Within GGA-PBEsol, Bi2 Li3 Sc1 (C2/m) is found to have a unit cell volume of 245.4 Å³ and a number of formula units Z of 2.
Within HSEsol, ThZrO4 (P2/c) is found to have a unit cell volume (12 atoms) of 158.4 Å³.
Within GGA-PBEsol, Al1 V3 (P4/mmm) is found to have a cell volume of 53.63 Å³ and a number of atoms in the cell of 4.
Within r²SCAN, Mg2RhPt (Fm-3m) is found to have a conventional cell volume of 239.5 Å³ and a number of formula units Z of 4.
Within HSE, gallium (Ga) (R-3m) is found to have a unit cell volume (hexagonal axes) of 799.3 Å³ and a number of atoms in the cell of 36.
Within HSE, Cr2 Mn1 Mo3 V6 (Cmmm) is found to have a unit cell volume of 311.2 Å³, a number of formula units Z of 2 and a volume per atom of 12.97 Å³.
Within r²SCAN, Cs5 I1 Se2 (I4/mcm) is found to have a unit-cell volume (Z = 4) of 1554 Å³.
Within GGA-PBEsol, C4 Pd4 Sr1 Y1 (F222) is found to have a cell volume of 573.5 Å³ and a number of formula units Z of 4.
Al3 As3 Ga2 Sb2 (Imm2) was studied in HSE, where its unit cell volume equals 507.1 Å³ and its number of formula units Z equals 2.
Within GGA-PBEsol, N4 Nb1 Ru1 V2 (P3m1) is found to have a cell volume of 74.30 Å³, a number of atoms in the cell of 8 and a volume per atom of 9.287 Å³.
Within r²SCAN, ZrSiN2O (Cc) is found to have a volume of the unit cell of 307.7 Å³ and a number of atoms in the cell of 20.
Within LDA, kesterite Ag2ZnGeS4 (I-4) is found to have a volume of the unit cell of 324.0 Å³, a number of atoms in the cell of 16 and a volume per atom of 20.25 Å³.
Within r²SCAN, Cu2HgSiTe2Se2 (C2) is found to have a unit cell volume (16 atoms) of 402.9 Å³.
Within GGA-PBEsol, MoPt (Pmma) is found to have a volume of the conventional unit cell (4 atoms) of 59.50 Å³ and a volume per atom of 14.88 Å³.
Cd1 Sc1 Zn1 Zr1 (I4/mmm) was studied in PET-MAD-S 1.6 (machine-learned potential), where its unit-cell volume (16 atoms) equals 323.3 Å³.
Within GGA-PBEsol, Mo1 Si4 Ti1 (Amm2) is found to have a unit cell volume (Z = 2) of 166.1 Å³.